crystal, symmetry, theory, remark, result
monoclinic H5 K1 O8 P2, P21/c, r2SCAN meta-GGA, -, elastic tensor component C11 31.4 GPa; elastic tensor component C12 10.6 GPa; elastic tensor component C13 14.6 GPa; elastic tensor component C22 25.7 GPa; elastic tensor component C23 11.6 GPa; elastic tensor component C33 38.8 GPa
monoclinic Bi2 Ga2 In7, C2/m, r2SCAN meta-GGA, elastically unstable, elastic tensor component C11 48.0 GPa; elastic tensor component C12 35.0 GPa; elastic tensor component C13 40.7 GPa; elastic tensor component C22 48.0 GPa; elastic tensor component C23 38.7 GPa; elastic tensor component C33 45.9 GPa
orthorhombic Ba1 Sr2, Immm, r2SCAN meta-GGA, -, elastic tensor component C44 11.5 GPa; elastic tensor component C55 1.3 GPa; elastic tensor component C66 10.4 GPa
MgNiIn5, P4/mmm, r2SCAN meta-GGA, elastically unstable, elastic tensor component C11 94.2 GPa; elastic tensor component C12 37.7 GPa; elastic tensor component C13 48.6 GPa; elastic tensor component C33 63.1 GPa; elastic tensor component C44 -7.1 GPa; elastic tensor component C66 18.6 GPa
rhombohedral Co1 Cu1 Ni3, R3m, r2SCAN meta-GGA, -, elastic tensor component C11 383 GPa; elastic tensor component C12 146 GPa; elastic tensor component C13 112 GPa; elastic tensor component C33 386 GPa; elastic tensor component C44 72.1 GPa; elastic tensor component C14 -38.1 GPa
rhombohedral Ca1 Ga2 Sr2, R-3m, r2SCAN meta-GGA, -, elastic tensor component C11 48.5 GPa; elastic tensor component C12 32.3 GPa; elastic tensor component C13 9.2 GPa; elastic tensor component C33 66.2 GPa; elastic tensor component C44 14.4 GPa; elastic tensor component C14 0.5 GPa
K2BaS12O12, P2/c, r2SCAN meta-GGA, -, elastic tensor component C44 4.0 GPa; elastic tensor component C55 7.9 GPa; elastic tensor component C66 6.1 GPa; elastic tensor component C15 3.3 GPa; elastic tensor component C25 -0.4 GPa; elastic tensor component C35 4.1 GPa
monoclinic O13 S4 Sr1, C2/c, r2SCAN meta-GGA, -, elastic tensor component C46 4.6 GPa
orthorhombic Al6 Cu6 Sr1, Immm, r2SCAN meta-GGA, -, elastic tensor component C44 56.2 GPa; elastic tensor component C55 72.0 GPa; elastic tensor component C66 68.4 GPa
triclinic C14H12MnN2O4S, P-1, r2SCAN+rVV10, -, elastic tensor component C44 13.4 GPa; elastic tensor component C55 7.4 GPa; elastic tensor component C66 8.4 GPa; elastic tensor component C14 -2.0 GPa; elastic tensor component C15 0.1 GPa; elastic tensor component C16 1.8 GPa
monoclinic Fe6 Ni2 Pt1, C2/m, r2SCAN meta-GGA, -, elastic tensor component C11 299 GPa; elastic tensor component C12 179 GPa; elastic tensor component C13 118 GPa; elastic tensor component C22 194 GPa; elastic tensor component C23 187 GPa; elastic tensor component C33 268 GPa
La2CuSbS5, Ima2, r2SCAN meta-GGA, -, elastic tensor component C11 124 GPa; elastic tensor component C12 46.8 GPa; elastic tensor component C13 53.1 GPa; elastic tensor component C22 102 GPa; elastic tensor component C23 39.4 GPa; elastic tensor component C33 95.1 GPa